DFT results

| crystal | space group | theory | cell volume [Å³] | number of formula units Z | volume per atom [Å³] |
|---|---|---|---|---|---|
| AgCdN | P-6m2, No. 187 | SevenNet-l3i5 (machine-learned potential) | 56.23 | 1 | 18.74 |